DFT results

Task: estimate the DFT-r2SCAN result for CrU$_2$N$_2$ [I4/mmm, tetragonal].
Answer: volume 15.2 Å³/atom

Task: estimate the DFT-PBE result for Cs$_2$Ca$_3$SnSb$_4$ [P4$_2$/mcm, tetragonal].
Answer: volume 43.2 Å³/atom